We ran r2SCAN+rVV10 with HSE06 band edges on an aluminum-on-zinc antisite (Al_Zn) in ZnAlSbTe (R3m) (optimal growth conditions for forming the defect) and found that its midgap formation energy is 0.49 eV.